r²SCAN+rVV10 predicts that C6H6CuIN2O (space group P21/c) has a crystallographic density D_x of 2.52 g/cc. r²SCAN+rVV10 predicts that HgSr2SbAs (space group Cmc2_1, No. 36) has a Hg–As nearest-neighbor distance of 2.75 Å, a Hg–Sb nearest-neighbor distance of 2.99 Å and a Sr–As nearest-neighbor distance of 3.05 Å. r²SCAN+rVV10 with HSE06 band edges gives nitrogen replacing sulfur in niobium trisulfide (space group P2_1/c, No. 14) (4e site at (0.13, 0.07, 0.92), most favorable growth conditions for the defect) a formation energy E_f of the defect with charge +1 for a Fermi level at the top of the valence band of 1.46 eV, a formation energy E_f of the defect with charge 0 for a Fermi level at the top of the valence band of 1.93 eV and a formation energy E_f of the defect with charge -1 for a Fermi level at the top of the valence band of 2.85 eV. r²SCAN+U and HSE06 gives Mn5MgO8 (space group I-4m2, No. 119) a maximum squared thickness-shear coupling factor of 0.1 %, a maximum e_31,f of a clamped film of 0.06 C m⁻² and a largest energy harvesting figure of merit e_31,f²/ε of 0.03 GPa. r2SCAN predicts that PdCo7 (space group Fm-3m, No. 225) has a number of 4d electrons per palladium atom in filled states of 9.3, an E_F-referenced center of mass of the occupied Pd 4d partial DOS of -4.25 eV, a number of 3d electrons per cobalt atom in filled states of 7.7 and an E_F-referenced center of mass of the occupied Co 3d partial DOS of -2.93 eV. r2SCAN predicts that TaSr2Rb3O6 (space group C2/m, No. 12) has a convex hull distance ΔE_hull of 21 meV atom⁻¹, an E_coh of 5.15 eV atom⁻¹, a crystallographic density D_x of 5.63 g/cc and a formation enthalpy with spin-orbit coupling of -2.580 eV atom⁻¹. r²SCAN with HSE06 band edges predicts that carbon replacing aluminum in AlRhFeTi (space group F-43m, No. 216) (growth conditions most conducive to defect formation) (remark: further charges may be stable) has an E_form (E_F at midgap) of 6.10 eV. r2SCAN gives scandium(III) sulfide (space group R-3, No. 148) an elastic stiffness constant C15 of 0.9 GPa. r²SCAN+U gives Cu2Pr2O5 (space group Pbam, No. 55) an average Bader volume of Pr of 16.2 Å³, an average Bader volume of Cu of 9.5 Å³ and an average Bader volume of O of 11.8 Å³. r²SCAN+rVV10 predicts that TaInNaCl6 (space group P-31c, No. 163) has a calculated energy band gap of 0.08 eV. r2SCAN gives CdZnGeSe4 (space group I-4) a calculated energy band gap of 1.31 eV. r2SCAN gives W2BiLaO9 (space group C2/c, No. 15) a bulk modulus of 34 GPa.